Computed values

We ran r2SCAN+rVV10 on LaBi3S6 in No. 11 and found that its S 3p electron count per atom (filled states) is 4.7 and its mean energy of the filled sulfur 3p states measured from the valence band edge is -2.21 eV. When LiC3O3N3H3Cl in No. 160 is calculated with r2SCAN+rVV10, the C 2p electron count per atom (filled states) is 1.8, the mean energy of the filled carbon 2p states measured from the valence band edge is -6.53 eV, the O 2p electron count per atom (filled states) is 4.7, the mean energy of the filled oxygen 2p states measured from the valence band edge is -2.71 eV, the N 2p electron count per atom (filled states) is 3.9 and the mean energy of the filled nitrogen 2p states measured from the valence band edge is -5.65 eV. We ran r2SCAN+U on Bi12FeO20 in No. 23 and found that its O 2p electron count per atom (filled states) is 5.0 and its mean energy of the filled oxygen 2p states measured from the valence band edge is -2.54 eV. We ran r2SCAN+U on BiMn7O12 in Cm and found that its O 2p electron count per atom (filled states) is 5.1 and its O 2p-band center vs. EF (occupied states) is -4.42 eV.